CuRu3 intermetallic (P-6m2)
functional: PBEsol
average volume per atom: 13.0 Å^3/atom

PtHg2 intermetallic (P4/mmm)
functional: PBEsol
elastic Debye temperature θD: 173.5 K
observed: Debye temperature = 167 K (tetragonal, from recoil-free fraction, two-phase HgPt + Hg2Pt sample, 199Hg Mössbauer spectroscopy)

lutetium zinc silicide LuZnSi (P-6m2)
functional: r²SCAN
lowest principal value of ρe-ph at 300 K from the r2SCAN functional: 17.01 μΩ·cm
ratio of the largest to the smallest principal resistivity calculated with r2SCAN: 1.94
phonon-limited resistivity at 77 K from the Ziman formula (r2SCAN): 3.56 μΩ·cm
r2SCAN relative temperature coefficient of the electron-phonon resistivity, d(ln ρ)/dT, at 300 K: 0.36 % per K
r2SCAN Drude scattering time τ at 300 K: 10.0 fs
Drude plasma frequency calculated with r2SCAN: 4.92 eV

double perovskite Pr2CoRuO6
functional: r²SCAN+U
remark: 4f moments left out
largest site-resolved magnetic moment: 2.57 Bohr magnetons
saturation magnetic polarisation Js: 0.00 T
lowest energy among non-FM spin configurations, referenced to FM: -16 meV per magnetic atom

LaMnO3 (Imma)
functional: r²SCAN+U
magnetic moment: 0.80 μ_B/atom

ZnAu2Cl4 (I-4)
functional: r²SCAN+rVV10
average volume per atom: 23.5 Å^3/atom

bismuth ferrite (Pbam)
functional: r²SCAN+U
largest site-resolved magnetic moment: 3.75 Bohr magnetons
saturation magnetic polarisation Js: 0.00 T
lowest energy among non-FM spin configurations, referenced to FM: -246 meV per magnetic atom
observed: BiFeO3 (R3c): ordered moment = 3.75 μB (for Fe), saturation magnetisation = 0.01488 T (film, 298 K, weak ferromagnetism, maximum field 2387 kA/m)

Si: the Si(001) surface with 2 Br and 1 H added, and 2 Si removed, structure 7f1b06
functional: PBEsol
energy referenced to the starting point: 0.40 eV

NiCuAl2Si2 (P-4m2)
functional: r²SCAN
average volume per atom: 14.1 Å^3/atom

tungsten molybdenum selenide WMoSe4 (Pm), two-dimensional crystal, 1L
functional: SevenNet-0+D3(BJ) (machine-learned potential)
cleavage energy Ecl: 0.55 J m-2

Nb9C8S2 (P-6m2)
functional: PBE
crystallographic density Dx: 6.65 g/cc
signed distance to the hull of all other phases (positive above): 36 meV per atom
energy of cohesion: 7.57 eV per atom
Fermi-level density of states: 0.36 per eV per atom

GeSiC2 (R3m), biaxial ε∥ = +1.6%, (0001) plane
functional: SCAN
average volume per atom: 12.0 Å^3/atom

Ga4As3P (P-43m)
functional: PBE
ν (Hill average): 0.239
empirically estimated Vickers hardness: 6.334 GPa
longitudinal wave velocity of the polycrystalline aggregate: 5.065 km/s
isotropic aggregate VS: 2.966 km/s
elastic Debye temperature θD: 342.9 K

Li8Se3O (Pm-3m)
functional: PBE+D3(BJ)
remark: doubtful: it includes the strain energy of another functional's geometry
excess enthalpy over a mechanical mixture of Fm-3m Li2O and Fm-3m Li2Se: 121.1 meV per atom

Ti4V2CN (P-3m1)
functional: PBEsol
lowest zone-center optical phonon frequency (negative if imaginary): -26.97 cm⁻¹

yttrium manganese nickel germanide YMn4Ni2Ge2 (I4/mmm)
functional: r²SCAN+rVV10
crystallographic density Dx: 6.76 g/cc
signed distance to the hull of all other phases (positive above): 41 meV per atom
energy of cohesion: 4.44 eV per atom
Fermi-level density of states: 0.24 per eV per atom